First-principles data

| Formula | Space group | System | Theory | Result |
|---|---|---|---|---|
| KS3Br | R3m | - | r²SCAN | hole eff. mass (directional harmonic avg.) 2.973 m₀ |
| CuZnAl$_{4}$ | I422, no. 97 | (100) face, film 6.2 angstroms in thickness | PBE | mean nearest-neighbour distance 2.525 Å; slab thickness between the outermost nuclei 4.524 Å; shortest interatomic contact 2.510 Å |